Al6AuEu (space group P4/mmm) by r2SCAN → Fermi-level DOS including spin-orbit effects 0.27 per eV per atom
HfIr2Ru (space group P4/mmm) by r2SCAN → Fermi-level DOS including spin-orbit effects 0.99 per eV per atom, atomisation energy per atom including spin-orbit effects 6.88 eV per atom
Cu4Sn4Tb3 (space group Immm) by r2SCAN → Fermi-level DOS including spin-orbit effects 0.19 per eV per atom
Au3Pd6Te (space group P2_1/m) by r2SCAN → Fermi-level DOS including spin-orbit effects 0.41 per eV per atom
Ti3CoTe (space group P21/m) by r2SCAN → Fermi-level DOS including spin-orbit effects 0.62 per eV per atom
Ni2Te3V (space group P2_1/m) by r2SCAN+rVV10 → Fermi-level DOS including spin-orbit effects 0.42 per eV per atom
FeO6PtSr2 (space group P2_1/c) by r2SCAN+U → Fermi-level DOS including spin-orbit effects 0.40 per eV per atom
IrNi6Zn2 (space group C2/m) by r2SCAN → Fermi-level DOS including spin-orbit effects 0.90 per eV per atom, atomisation energy per atom including spin-orbit effects 4.12 eV per atom
B7Co12Hf2 (space group P-6) by r2SCAN → Fermi-level DOS including spin-orbit effects 0.44 per eV per atom, atomisation energy per atom including spin-orbit effects 5.59 eV per atom
AsIr2SiSr (space group I4mm) by r2SCAN → Fermi-level DOS including spin-orbit effects 0.28 per eV per atom
Ca2CuSb3Zn2 (space group P6_3/mmc) by r2SCAN+rVV10 → Fermi-level DOS including spin-orbit effects 0.01 per eV per atom
Co2Ir2TaZn2Zr (space group P-4m2) by r2SCAN → Fermi-level DOS including spin-orbit effects 0.29 per eV per atom, atomisation energy per atom including spin-orbit effects 5.24 eV per atom
FeHf4Ir3 (space group I4/mmm) by r2SCAN → Fermi-level DOS including spin-orbit effects 0.52 per eV per atom, atomisation energy per atom including spin-orbit effects 6.80 eV per atom
CuGeHf (space group Pnma) by r2SCAN → Fermi-level DOS including spin-orbit effects 0.40 per eV per atom
BiIn2O8Te (space group Cmmm) by r2SCAN → Fermi-level DOS including spin-orbit effects 0.11 per eV per atom
Au4Pd3Zn2 (space group C2/m) by r2SCAN → Fermi-level DOS including spin-orbit effects 0.31 per eV per atom